Within r2SCAN+rVV10, Tl<sub>2</sub>SnTeS<sub>2</sub> (#62) is found to have a formation enthalpy of -0.42 eV/atom. post-perovskite Al<sub>2</sub>O<sub>3</sub> was studied in TPSS (remark: doubtful: it includes the strain energy of another functional's geometry), where its formation enthalpy equals -2.88 eV/atom. Experiment gives Al2O3 (corundum, R-3c) a formation enthalpy of -1675 kJ/mol. Within r2SCAN+rVV10, C<sub>10</sub>H<sub>10</sub>N<sub>4</sub>O<sub>3</sub> (#5) is found to have a formation enthalpy of -0.21 eV/atom. Within r2SCAN+rVV10, C12H22N4 (P-1) is found to have a formation enthalpy of -0.12 eV/atom. Ni<sub>5</sub>Si (#59) was studied in HSE06 (remark: doubtful: it includes the strain energy of another functional's geometry), where its formation enthalpy equals -0.29 eV/atom. Within PBEsol, Ti<sub>6</sub>IrCo (#139) is found to have a formation enthalpy of -0.36 eV/atom. Hf<sub>3</sub>RuC<sub>2</sub>N<sub>2</sub> (#166) was studied in PET-OMat-S (machine-learned potential), where its formation enthalpy equals -1.03 eV/atom. MgSiO2(TeO3) (Pbcn) was studied in r2SCAN+rVV10, where its formation enthalpy equals -2.36 eV/atom. AgCu (Pm-3m) was studied in r2SCAN, where its formation enthalpy equals 0.13 eV/atom. Within r2SCAN, Sc<sub>6</sub>Mg<sub>2</sub>O (#225) is found to have a formation enthalpy of -0.69 eV/atom. Within OFR2, Ta<sub>2</sub>W<sub>2</sub>CN<sub>3</sub> (#25) (remark: doubtful: it includes the strain energy of another functional's geometry) is found to have a formation enthalpy of -0.67 eV/atom. Fe8C (I4/mmm) was studied in r2SCAN, where its formation enthalpy equals 0.05 eV/atom.